At the GGA-PBE level, CsAu3O2 in P-3m1 shows a volume of the conventional unit cell (6 atoms) of 173.6 Å³.
At the HSE06 hybrid DFT level, monoclinic Y3LaTe4F4 in P2/m, No. 10 shows a volume of the conventional unit cell of 303.8 Å³, a number of atoms in the cell of 12 and a volume per atom of 25.32 Å³.
At the r2SCAN meta-GGA level, tetragonal PtNi4Ca2Ge3 in P-4m2, No. 115 shows a volume of the conventional unit cell of 162.0 Å³, a number of atoms in the cell of 10 and a volume per atom of 16.20 Å³.
According to MACE-MPA-0 (machine-learned potential), Sc3Rh2Zn in P4/mmm has a volume of the conventional unit cell of 104.5 Å³ and a number of formula units Z of 1.
At the r2SCAN meta-GGA level, Al2Si6C7O in Pmc21 shows a volume of the conventional unit cell of 337.0 Å³ and a number of formula units Z of 2.
At the PBE0 level, Pb8SnGe7F48 in P-1 shows a volume of the conventional unit cell (64 atoms) of 1044 Å³.
At the r2SCAN meta-GGA level, trigonal GeSi2 in P-3m1, No. 164 shows a volume of the conventional unit cell of 126.2 Å³ and a number of atoms in the cell of 6.
At the GGA-PBE level, orthorhombic RuSrO3 in Imma, No. 74 shows a volume of the conventional unit cell (20 atoms) of 248.2 Å³.
According to r2SCAN meta-GGA, LuRuH3 in Cmcm has a volume of the conventional unit cell of 190.4 Å³ and a number of atoms in the cell of 20.
According to r2SCAN meta-GGA, MgGaSiN3 in Cc has a volume of the conventional unit cell of 260.6 Å³ and a number of formula units Z of 4.
At the DFT-LDA level, orthorhombic PbZr in Pnma, No. 62 shows a volume of the conventional unit cell (8 atoms) of 183.8 Å³.
At the PET-OMat-S (machine-learned potential) level, monoclinic Pb6S5 in C2/m, No. 12 shows a volume of the conventional unit cell (Z = 2) of 620.4 Å³.
At the r2SCAN meta-GGA level, Sc4ZnGa in P4mm shows a volume of the conventional unit cell of 128.6 Å³ and a number of atoms in the cell of 6.
According to r2SCAN meta-GGA, LiSrFeAs2 in P3m1 has a volume of the conventional unit cell (Z = 1) of 111.0 Å³.
According to GGA-PBEsol, rhombohedral RuV3Sc2 in R-3m, No. 166 has a volume of the conventional unit cell (hexagonal axes) of 286.7 Å³ and a number of formula units Z of 3.
According to GGA-PBEsol, orthorhombic Sn2SiGeTe8 in Pmmm, No. 47 has a volume of the conventional unit cell of 382.0 Å³, a number of formula units Z of 1 and a volume per atom of 31.83 Å³.